* Co<sub>4</sub>NbP<sub>2</sub> (No. 136): r²SCAN net moment 0.00 μB/formula unit
* Na<sub>5</sub>IO<sub>6</sub> (No. 12): r²SCAN total spin moment 0.00 μB per formula unit
* RhScH<sub>2</sub> (No. 123): r²SCAN net magnetic moment 0.00 μB/formula unit
* Ni4H3 (I-42m): r²SCAN magnetic moment 0.00 μB/formula unit